1. Bi4SeTe5 (R-3m, no. 166), -0.8% uniaxial deformation along [1-100]: r2SCAN+rVV10 strain-induced change in total energy 0.372 meV/atom, uniaxial tensile stress (negative in compression) -0.431 GPa
2. NaSn(C2O4)F·H2O (P-1): r2SCAN+rVV10 elastic modulus c44 9.2 GPa, elastic modulus c55 18.2 GPa, elastic modulus c66 10.1 GPa, elastic modulus c14 -6.2 GPa, elastic modulus c15 -2.2 GPa, elastic modulus c16 0.4 GPa
3. SnBa2F8 (C2/m, no. 12): r²SCAN conduction-band Fröhlich electron–phonon coupling constant 5.42, binding energy of the electron polaron 219 meV, Fröhlich electron-phonon coupling parameter for holes 16.7, mean LO phonon frequency ωLO 37 meV
4. TiMg3SrN4 (Cm, no. 8), T/K = 300: r²SCAN phonon frequency at which cumulative κ_lat reaches 50% of the total 86 1/cm, phonon frequency at which cumulative κ_lat reaches 90% of the total 317 1/cm
5. WInN3 (P2_1/m, no. 11): MS0 calculated direct gap Eg,dir 1.909 eV
6. SnAg8Te6 (Pmn2_1, no. 31): r2SCAN+rVV10 electron effective mass 0.22 mₑ
7. MgNbO3F (C2/m): r²SCAN elastic modulus c44 40.8 GPa, elastic modulus c55 34.1 GPa, elastic modulus c66 25.2 GPa, elastic modulus c15 7.5 GPa, elastic modulus c25 1.2 GPa, elastic modulus c35 -6.5 GPa
8. Sc2MnTeO8 (Cmmm, no. 65): r2SCAN+U hull distance 66 meV/atom, mass density 4.92 g cm⁻³, spin-orbit-corrected formation energy per atom -2.483 eV per atom
9. Pr6Mg23C (Fm-3m): r²SCAN unscreened Drude ħω_p 1.86 eV, lowest volume plasmon energy Ep 11.12 eV, −ε1/ε2 at 633 nm 0.39, solar-weighted absorptance of an optically thick sample 32 %, light transmittance τv of a 10 nm layer 20 %, mean ε2 over 800–2500 nm (interband only, no Drude term) 59
10. In2CuRh (P4/mmm, no. 123): r²SCAN unscreened Drude ħω_p 6.42 eV, minimum unscreened ħω_p over polarizations 5.63 eV, lowest volume plasmon energy Ep 12.37 eV, solar-weighted absorptance of an optically thick sample 39 %, light transmittance τv of a 10 nm layer 38 %, width of the hyperbolic frequency range 0.00 eV
11. V2O3F (Imma, no. 74), T/K = 300: r2SCAN+U frequency below which phonons contribute 50% of κL in 100 nm grains 143 1/cm, frequency below which phonons contribute 90% of κL in 100 nm grains 334 1/cm
12. ZnRh2O4 (Fd-3m), F on O's site: r2SCAN with HSE06 band edges transition level ε(+/0) measured from the VBM 2.03 eV, transition level ε(+/0) measured down from the CBM 0.87 eV, transition level ε(0/-) measured from the VBM 2.53 eV, transition level ε(0/-) measured down from the CBM 0.37 eV
13. Sn3Ba4O10 (Cmce, no. 64): r²SCAN minimum tin–oxygen bond distance d_min 1.97 angstrom, minimum barium–oxygen bond distance d_min 2.52 angstrom
14. Cd2Zn2S3Se (P4/mmm, no. 123): r²SCAN volume 19.1 Å3/atom
15. C7H14ClNS2Sn (P-1, no. 2): r2SCAN+rVV10 hull distance 161 meV/atom, cohesive energy 4.12 eV per atom, mass density 1.93 g cm⁻³, spin-orbit-corrected formation energy per atom -0.185 eV per atom
16. Cd8SeS3Te4 (Pm, no. 6), under an applied pressure of 2 GPa: HSE06 longest S bond length in the first coordination shell 2.604 angstrom, ΔV/V0 -3.881 %
17. Cu3Ga2VO6 (Cmcm): r2SCAN+U mass density 5.94 g cm⁻³, signed distance to the hull of all other phases (positive above) 14 meV/atom
18. C2H6Cd (P21/c): HSE06 calculated Eg^dir 4.79 eV, calculated SOC-corrected band gap 4.77 eV
19. Ir5Ti2Hf (Amm2, no. 38), (1 2 2) surface: learned potential, on a structure that it relaxed and DFT didn't adsorption energy of CO predicted by a machine-learned interatomic potential on its own optimized structure, with no DFT optimization -2.12 eV
20. monoclinic lanthanum tantalate (P2_1/c, no. 14), (1 0 0) surface, outermost layer O, subsurface LaO: r²SCAN average surface stress (fxx + fyy)/2 (positive in tension) -0.2 N/m
21. TiPN3 (Amm2, no. 38), T/K = 300: r²SCAN cubic-to-harmonic force ratio in percent at classical thermal displacements 12, percentage of the inverse lifetime of heat-carrying phonons due to four-phonon collisions 12, percentage of lattice thermal conductivity from wave-like tunnelling 2
22. Cr2AsN (Pmmn, no. 59): HSE06 calculated bandgap 0.24 eV
23. zinc-blende ZnTe, vacancy on the Zn sublattice complexed with a H interstitial: HSE06 binding energy for V_Zn′ + H_i• ⇌ (V_Zn–H_i)× (positive = bound) 1.19 eV, binding energy for V_Zn′′ + H_i• ⇌ (V_Zn–H_i)′ (positive = bound) 1.48 eV
24. a-HfSiO4, Gd at the Hf position, average over sites, Fermi level at the valence band maximum, relative to Gd and Hf metals, both hcp: r²SCAN (remark: the same calculation in HSE06 failed its lab check; a learned potential made the glass) formation energy E^f[X^q] at q = 0 2.56 eV, formation energy E^f[X^q] at q = -1 3.04 eV